Calculated properties

Cd3Mg2Te5 in I-4m2 by PBEsol => unit-cell volume 676.6 Å³, number of formula units Z 2
LaLiPbPt in F-43m by PBE => conventional cell volume 352.8 Å³, number of formula units Z 4